Simulation summary

| formula | space group | theory | remark | result |
|---|---|---|---|---|
| SrLaGa3O7 | #35 | r2SCAN meta-GGA | signs depend on the cell's orientation | electronic contribution to the Pockels coefficient r51 0.02 pm/V; electronic contribution to the Pockels coefficient r42 -0.06 pm/V; electronic contribution to the Pockels coefficient r33 0.01 pm/V; electronic contribution to the Pockels coefficient r13 0.02 pm/V; electronic contribution to the Pockels coefficient r23 -0.07 pm/V |
| Hf2Se3S3 | #6 | r²SCAN and r²SCAN+rVV10 | signs depend on the cell's orientation | electronic contribution to the Pockels coefficient r11 4.12 pm/V; electronic contribution to the Pockels coefficient r51 -0.87 pm/V; electronic contribution to the Pockels coefficient r13 -0.48 pm/V; electronic contribution to the Pockels coefficient r62 0.04 pm/V; electronic contribution to the Pockels coefficient r33 -0.66 pm/V; electronic contribution to the Pockels coefficient r31 -0.49 pm/V |
| MgCdTe2 | #115 | r²SCAN and r²SCAN+rVV10 | signs depend on the cell's orientation | electronic contribution to the Pockels coefficient r51 3.09 pm/V; electronic contribution to the Pockels coefficient r13 3.05 pm/V |
| hexagonal potassium lithium sulfate | - | r2SCAN meta-GGA | signs depend on the cell's orientation | electronic contribution to the Pockels coefficient r33 -0.60 pm/V; electronic contribution to the Pockels coefficient r51 0.38 pm/V; electronic contribution to the Pockels coefficient r13 0.38 pm/V; electronic contribution to the Pockels coefficient r41 0.00 pm/V |
| YNbPt2Sn2 | Pmn21 | r2SCAN meta-GGA | signs depend on the cell's orientation | electronic contribution to the Pockels coefficient r51 -0.27 pm/V; electronic contribution to the Pockels coefficient r33 0.40 pm/V; electronic contribution to the Pockels coefficient r13 -0.27 pm/V; electronic contribution to the Pockels coefficient r23 0.49 pm/V; electronic contribution to the Pockels coefficient r42 0.48 pm/V |
| luzonite-type InGa3N4 | - | r2SCAN meta-GGA | signs depend on the cell's orientation | electronic contribution to the Pockels coefficient r41 -0.16 pm/V |
| Ga2TeS2 | #109 | r²SCAN and r²SCAN+rVV10 | signs depend on the cell's orientation | electronic contribution to the Pockels coefficient r33 -1.33 pm/V; electronic contribution to the Pockels coefficient r13 0.57 pm/V; electronic contribution to the Pockels coefficient r51 0.61 pm/V |
| LaGaSe2 | #8 | r²SCAN and r²SCAN+rVV10 | signs depend on the cell's orientation | electronic contribution to the Pockels coefficient r33 1.94 pm/V; electronic contribution to the Pockels coefficient r23 -1.09 pm/V; electronic contribution to the Pockels coefficient r13 -0.80 pm/V; electronic contribution to the Pockels coefficient r21 -0.22 pm/V; electronic contribution to the Pockels coefficient r11 -0.21 pm/V; electronic contribution to the Pockels coefficient r31 -0.17 pm/V |